First-principles data

According to r2SCAN+rVV10, harmonic, at constant volume, Y3LiTe4 in I4/mmm has a CV(298 K) from r2SCAN harmonic phonons of 193.6 J/(mol K).